Calculated properties

According to r2SCAN, CaScNi2Ge2 (P-3m1) has an EFG V$_{zz}$ (Ca) of -1.65 ×10²¹ V/m², a quadrupole asymmetry parameter for calcium of 0.00, an absolute value of the nuclear quadrupole coupling constant of calcium of 1.62 MHz, a highest nuclear quadrupole resonance frequency of calcium of 0.348 MHz, an EFG V$_{zz}$ (Sc) of 1.95 ×10²¹ V/m² and a quadrupole asymmetry parameter for scandium of 0.00. According to r2SCAN50, thortveitite-type Sc$_{2}$Ge$_{2}$O$_{7}$ (at 12 GPa) has a theoretical band gap of 10.12 eV. At the r2SCAN+rVV10 shifted to the HSE06 gap level, C10H12CuN8S2 (P21/c) shows a static index of refraction (electronic only) of 1.76, a high-frequency dielectric constant of 3.10, a n(589 nm) of 1.80, a birefringence Δn at long wavelengths of 0.306, a birefringence value (Δn) at λ = 589 nm of 0.351 and a reciprocal dispersive power of 22. At the r2SCAN level, Al$_{2}$Ir$_{3}$Mn (P4/mmm) shows a mean atomic volume of 13.7 Å³/atom. According to r2SCAN+rVV10 with HSE06 band edges, PtSe$_{2}$/WSSe bilayer (remark: this method failed a lab check: barrier for holes) has an E$_{v}$(WSSe) - E$_{v}$(PtSe$_{2}$) of 0.558 eV. At the r2SCAN+rVV10 level, SrMg(110) on a hexagonal MoS$_{2}$(0001) substrate shows a shortest film–substrate distance of 2.72 angstrom and an interface dipole (ID) of -1.85 eV. At the r2SCAN+rVV10 level, Bi$_{6}$PtNi$_{2}$ (P$\bar{3}$1m) shows an avg. Bader vol. (Ni) of 14.6 Å3, an avg. Bader vol. (Pt) of 25.0 Å3 and an avg. Bader vol. (Bi) of 27.9 Å3. According to r2SCAN, Zn$_{2}$AgY (Cmcm) has a 400–700 nm absorption cross section per volume of a sphere in water in the small-particle limit of 22 μm²/μm³ and a 700–1350 nm absorption cross section per volume of a sphere in water in the small-particle limit of 5.2 μm²/μm³. At the a dielectric-dependent hybrid+SOC level, SrZr0.75Ti0.25O3/Ba0.5Pb0.5Zr0.5Ti0.5O3 on SrZr0.75Ti0.25O3(001) shows an E$_{v}$(SrZr$_{0.75}$Ti$_{0.25}$O$_{3}$) - E$_{v}$(Ba$_{0.5}$Pb$_{0.5}$Zr$_{0.5}$Ti$_{0.5}$O$_{3}$) of -0.799 eV, a theoretical bandgap of SrZr$_{0.75}$Ti$_{0.25}$O$_{3}$ of 4.709 eV and a theoretical bandgap of Ba$_{0.5}$Pb$_{0.5}$Zr$_{0.5}$Ti$_{0.5}$O$_{3}$ of 3.462 eV. According to r2SCAN+rVV10, NH$_{3}$BH$_{3}$ (Pmn2$_{1}$) has an avg. Bader charge (N) of -1.31 e, an avg. Bader charge (H) of -0.10 e and an avg. Bader charge (B) of 1.93 e. According to r2SCAN, PdMoTiZr (F$\bar{4}$3m) has an E$_{form}$ of -0.34 eV per atom. According to r2SCAN, recoil-free γ-ray resonance absorption by ruthenium-99 in Al$_{2}$RuSc$_{5}$ (Pbam) has an isomeric shift of ruthenium referred to Ru metal of 0.17 mm/s, an eQV_zz(Ru) of -0.71 mm/s, an EFG V$_{zz}$ (Ru) of -9.20 ×10²¹ V/m² and a quadrupole asymmetry parameter for ruthenium of 0.77. According to r2SCAN, Ba2GaBi2 (Cmc21) has a mean atomic volume of 40.5 Å³/atom. At the r2SCAN level, TiRhSn (Cm) (at 300 K) shows a frequency at which the normalised accumulated lattice thermal conductivity for 100 nm crystallites reaches 50% of 74 1/cm and a frequency at which the normalised accumulated lattice thermal conductivity for 100 nm crystallites reaches 90% of 165 1/cm. According to r2SCAN, from the Fermi surface, monoclinic NbTe$_{2}$ (C2/m) has an average plasma frequency ω$_{p}$ of 2.16 eV. At the r2SCAN+SOC level, Ga$_{8}$SbAs$_{7}$ (F$\bar{4}$3m) (remark: The undoped crystal's own electrons and holes change the coefficient by 10 μV/K or more up to 10¹⁸ per cm³ at 600 K and up to 10¹⁹ at 900 K, and the second set's often at heavier doping and lower temperature too. Those values, of which some even have their sign reversed, hang on the gap, and on giving electrons and holes the same relaxation time. r2SCAN usually makes a gap too narrow. HSE06 gives these bands a gap of 0.83 eV) shows an undoped electrical conductivity over relaxation time at room temperature of 0.00033 ×10¹⁸ per Ω m s, an undoped electrical conductivity over relaxation time at 600 K of 0.048 ×10¹⁸ per Ω m s and an undoped electrical conductivity over relaxation time at 900 K of 0.31 ×10¹⁸ per Ω m s. According to r2SCAN, Au$_{6}$PdHf$_{2}$ (C2/m) has an absolute value of the nuclear quadrupole coupling constant of palladium of 147 MHz and a highest nuclear quadrupole resonance frequency of palladium of 43.4 MHz. At the r2SCAN level, MgSiO$_{3}$ (P6$_{3}$/mmc) (no spin) shows an E$_{form}$ of -2.77 eV per atom. As measured, MgSiO3 (enstatite (α1), Pbca) has a formation enthalpy of -1550 kJ/mol (298 K). At the r2SCAN+rVV10 level, In$_{2}$YTlBr$_{6}$ (R3) shows an energy above the convex hull of 60 meV per atom, an E$_{coh}$ per atom of 3.39 eV per atom, a mass density of 4.75 g/cc and a formation energy with SOC of -1.281 eV per atom. At the r2SCAN+rVV10 level, LaBa$_{2}$S$_{3}$ (C2/m) shows an avg. Bader charge (Ba) of 1.34 e, an avg. Bader charge (La) of 1.79 e and an avg. Bader charge (S) of -1.49 e. According to HSE06, Yb$_{4}$AmO$_{10}$B$_{3}$ (Cm) has a theoretical band gap of 0.00 eV. According to r2SCAN+D4, CuRbCs$_{4}$O$_{2}$Te (P4/mmm) (on the lattice of Cs4RbCuO2Se) (remark: doubtful) has a ⟨ε$_{∞}$⟩ of 3.506 and a long-wavelength refractive index n$_{∞}$ averaged over polarisation directions of 1.872. According to r2SCAN+rVV10, Mg$_{2}$SiSe$_{4}$ (I$\bar{4}$2m) has an avg. Bader charge (Mg) of 1.65 e, an avg. Bader charge (Si) of 2.27 e and an avg. Bader charge (Se) of -1.39 e. At the r2SCAN level, Ag2In2SiS6 (Cc) shows an electron effective mass m$_{n}$* (density of states) of 0.25 m_e, a CB effective density of states at room temperature of 3.1e+18 cm⁻³, an energy distance from the lowest conduction band to the next of 0.90 eV, a hole effective mass m$_{p}$* of 1.5 m_e, a m*$_{DOS}$,h of 1.4 m_e and a N$_{v}$ at room temperature of 4.1e+19 cm⁻³. At the r2SCAN level, Os$_{3}$RbCs$_{2}$O$_{12}$ (R$\bar{3}$m) shows an E$_{form}$ of -1.37 eV per atom. At the r2SCAN level, Ni$_{14}$MnGe (P4/mmm) shows a shortest Ni–Ni bond length of 2.45 angstrom, a Mn–Ni nearest-neighbor distance of 2.48 angstrom and a Ni–Ge nearest-neighbor distance of 2.48 angstrom. According to r2SCAN, MgPd2Ag (P4/mmm) has a shear modulus of 42.6 GPa, a Young modulus of 115 GPa, a lateral contraction ratio ν of 0.35, a mass density of 9.06 g/cc, a hydrostatic bulk modulus of 125 GPa and a universal elastic anisotropy index of 2.9. According to r2SCAN+rVV10 with HSE06 band edges, the Mg self-interstitial (Mg$_\text{i}$) in MgCa$_{2}$As$_{2}$ (Cmc2$_{1}$) (remark: further charges may be stable) has an E(2+/+) - E$_{VBM}$ of 1.81 eV, an E$_{CBM}$ - E(2+/+) of 0.09 eV, an E(+/0) - E$_{VBM}$ of 1.87 eV and an E$_{CBM}$ - E(+/0) of 0.02 eV. At the r2SCAN+rVV10 level, BiRa$_{2}$At (R$\bar{3}$m) shows an electron effective mass of 0.15 m_e. According to r2SCAN with hybrid band edges, the a-Be$_{0.6}$Hf$_{0.4}$O$_{1.4}$/4H-SiC interface (remark: a learned potential made the glass) has a valence-edge offset (barrier for holes) of 2.42 eV. According to r2SCAN+SOC, Mo$_{2}$WTe$_{4}$Se$_{2}$ (P3m1) has a CB spin splitting of 16 meV. According to HSE06, UICl$_{2}$ (Cmcm) has a theoretical band gap of 2.24 eV.